Calculated properties

SC16 aluminum arsenide by DFT-PBEsol -> cell volume 335.2 Å³, number of formula units Z 8